crystal, space group, theory, result, experimental value
La2WO6, "P2_12_12_1, #19", DFT (r2SCAN), energy above the convex hull 16 meV/atom; atomisation energy per atom 6.91 eV per atom; density 6.89 g cm⁻³; ΔE_f with SOC -3.252 eV per atom, "La2WO6 (phase not stated): formation enthalpy = -2807 kJ/mol, or -3.233 eV/atom"
Zn2MnPN4, "Amm2, #38", MACE-MPA-0 (machine-learned potential), bulk modulus 168 GPa, -
Co2Ni5Si14, "C2/m, #12", DFT (r2SCAN), mean atomic volume 13 Å³ per atom, -
TeSe2O6, R3, r2SCAN+rVV10 shifted to the HSE06 gap, static index of refraction (electronic only) 2.24; electronic dielectric constant 5.00; refractive index n (λ = 589 nm) 2.45; long-wavelength Δn 0.212; double refraction for 589 nm light 0.381; direct-transition absorption onset at α = 1 × 10⁴ cm⁻¹ 2.29 eV, -